DFT results

crystal & space group & case & theory & result \\
\hline
VNi2Te6 & C2/m & - & rVV10 & lowest optical-branch frequency at the BZ center (negative for an imaginary mode) 39.63 cm^-1 \\
ZrNb2Si2C5 & P3m1 & P_Si defect (site 2 of 2), 1 in 8 & DFT-HSE06 & DOS near E_F (about ±0.4 eV) 0.244 states/eV per atom \\
CsAu2SbSe4 & I222 & - & r2SCAN+rVV10 & formation energy per atom -0.41 eV/atom \\
Fe5Al6(114) slab & Immm & - & DFT-r2SCAN & E_surf 1.90 J m-2 \\
Rb2CdU2Se6 & C2/m & - & r2SCAN+rVV10 & free-carrier plasma frequency 0.35 eV; root-mean-square Fermi velocity 0.94 ×10⁵ m/s; electrical resistivity times electron MFP 418 ×10⁻¹⁶ Ω m²; lowest free-carrier plasma energy 0.02 eV; ω_p,max 0.50 eV; product of resistivity and electron mean free path along the most favourable axis 210 ×10⁻¹⁶ Ω m² \\
BaReF8 & P4/nmm & - & DFT-r2SCAN & energy above the convex hull 0.0 meV atom⁻¹; cohesive energy of the solid 4.64 eV/atom; density ρ 6.12 g/cc; formation energy per atom including spin-orbit coupling -2.967 eV/atom \\
Ca3SeF4(10-17) slab & R-3m & - & DFT-r2SCAN & E_surf 0.54 J m-2 \\
ordered W0.5Mo0.5O2 & P-1 & - & DFT-HSE06 & theoretical E_g^dir 1.24 eV; density ρ 8.51 g/cc \\